1. orthorhombic BaSbAs [Amm2], at 3 GPa: r²SCAN maximum distance from Sb to its first-shell neighbors 3.603 Å, relative volume change -6.482 %